With r2SCAN+rVV10 with HSE06 band edges, we obtain for tetragonal AgGaSe2(103) on tetragonal CuGaTe2(103) (remark: not checked against measurements) a ΔEv (AgGaSe2 relative to CuGaTe2) of -0.75 eV and a ΔEc (AgGaSe2 relative to CuGaTe2) of -0.56 eV.